{"formula": "Sr2Ag6P5", "sg": "I4/mmm, tetragonal", "xc": "r2SCAN", "partial DOS of Sr 4d states at EF per eV and Sr atom": 0.068, "partial DOS of Ag 4d states at EF per eV and Ag atom": 0.064, "partial DOS of P 3p states at EF per eV and P atom": 0.32}